Q: What does r2SCAN give for MnAsTe in No. 14?
A: The cell volume V (Z = 4) is 285.8 Å³ and the volume per atom is 23.82 Å³.

Task: estimate the r2SCAN+rVV10 result for La2GdO3 in P-3m1.
Answer: volume of the conventional unit cell 96.12 Å³ and number of atoms in the cell 6

Q: What does PBEsol give for LaRuIrAsP in No. 20?
A: The unit-cell volume is 361.9 Å³ and the number of formula units Z is 4.

Task: estimate the MACE-MPA-0 (machine-learned potential) result for strontium monogermanide in No. 11.
Answer: unit cell volume 116.7 Å³, number of formula units Z 2 and volume per atom 29.16 Å³

Q: What does MACE-MPA-0 (machine-learned potential) give for LaYSc2O6 in No. 164?
A: The unit-cell volume is 145.4 Å³ and the number of atoms in the cell is 10.

Task: estimate the r2SCAN result for Ni2CoGaO6 in No. 146.
Answer: conventional cell volume (hexagonal axes) 271.4 Å³ and number of atoms in the cell 30

Q: What does SG4 give for Pt2B in No. 58?
A: The unit-cell volume is 76.95 Å³ and the number of formula units Z is 2.

Task: estimate the r2SCAN+rVV10 result for FeI3 in P-31m.
Answer: conventional cell volume 277.7 Å³ and number of formula units Z 2

Q: What does r2SCAN+rVV10 give for 1T-titanium disulfide?
A: The volume of the unit cell is 57.68 Å³, the number of formula units Z is 1 and the volume per atom is 19.23 Å³.

Q: What does PBEsol give for Mn2CoMoO6 in No. 146?
A: The cell volume (hexagonal axes) is 277.5 Å³ and the number of formula units Z is 3.

Q: What does PBE give for In4BSb5 in No. 160?
A: The conventional cell volume (hexagonal axes) is 985.7 Å³ and the number of atoms in the cell is 30.

Q: What does SevenNet-l3i5 (machine-learned potential) give for orthorhombic BTO?
A: The cell volume V (10 atoms) is 135.7 Å³ and the volume per atom is 13.57 Å³.

Q: What does EAM (force field) give for Fe2Co3Pt3 in No. 166?
A: The volume of the conventional unit cell (hexagonal axes, 24 atoms) is 285.5 Å³ and the volume per atom is 11.89 Å³.

Task: estimate the PBE result for Ba2ZrPbO6 in Fm-3m.
Answer: unit cell volume 629.9 Å³, number of atoms in the cell 40 and volume per atom 15.75 Å³

Q: What does r2SCAN+rVV10 give for CaLaI5 in No. 63?
A: The unit cell volume (28 atoms) is 1145 Å³.

Q: What does PET-OMat-S (machine-learned potential) give for YAuO2 in No. 194?
A: The unit-cell volume is 134.6 Å³ and the number of atoms in the cell is 8.

Q: What does PET-OMat-S (machine-learned potential) give for Cu6FeGeS8 in No. 216?
A: The unit cell volume (64 atoms) is 1149 Å³ and the volume per atom is 17.95 Å³.

Q: What does HSE06 give for LuHfTaO6 in No. 9?
A: The volume of the conventional unit cell (72 atoms) is 837.4 Å³.

Q: What does rVV10 give for BiSeBr in Pnma?
A: The volume of the conventional unit cell is 368.7 Å³ and the number of formula units Z is 4.

Q: What does HSE06+D3 give for L21 Ni2TaAl?
A: The volume of the unit cell is 200.6 Å³, the number of atoms in the cell is 16 and the volume per atom is 12.54 Å³.

Task: estimate the PBEsol+D3 result for BSi2P in No. 122.
Answer: conventional cell volume 244.0 Å³ and number of atoms in the cell 16

Task: estimate the SevenNet-0+D3(BJ) (machine-learned potential) result for ZnAl2SiAs4 in No. 121.
Answer: unit cell volume (Z = 2) 356.0 Å³

Q: What does r2SCAN give for LaIrAsO in No. 129?
A: The unit cell volume is 145.3 Å³, the number of formula units Z is 2 and the volume per atom is 18.16 Å³.

Task: estimate the HSE06 result for MgZnB4C4 in P2/m.
Answer: volume of the conventional unit cell 91.90 Å³ and number of formula units Z 1